{"formula": "1T-HfTe2", "sg": "P-3m1", "case": "-1.2% biaxial strain in the (0001) plane", "xc": "LDA", "DOS within ~0.2 eV of E_F [states/eV per atom]": 0.327, "average v_F [10⁵ m/s]": 5.933, "E(ε) − E(0) [meV atom⁻¹]": 2.629, "average in-plane stress (tensile positive) [GPa]": -1.180}